Simulation summary

| formula | symmetry | functional | result |
|---|---|---|---|
| Ca4SnO5 | I4 | SevenNet-0 (machine-learned potential) | volume of the unit cell (20 atoms) 294.3 Å³ |
| Cs4Fe2Ga3Cr3O16 | P-4 | r²SCAN+U | volume of the unit cell (Z = 1) 543.8 Å³; volume per atom 19.42 Å³ |